When ordered CdS0.4Se0.4Te0.2 in Imm2 is calculated with PBEsol, the formation enthalpy is -0.5 eV per atom.
When HNi3Pt in Pm-3m is calculated with r2SCAN, the mass density is 12.56 g/cm^3, the energy relative to competing phases is 32 meV/atom, the cohesion energy is 4.43 eV per atom and the total density of states (TDOS) at E_F is 0.89 per eV per atom.
We ran VASP (PBE+U) on Sr in a 10 nm thick Ga18In18N36 layer and found that its energy of the defect level above the VB edge is 0.7751 eV, its log10 SRH carrier lifetime is -8.89 s and its IQE at an injection current density of 1000 A cm⁻² is 7.46 %.
We ran GW (G0W0@PBE) on MgPbSSe in P3m1 (on the lattice of MgCdSSe) and found that its calculated energy gap is 1.3 eV.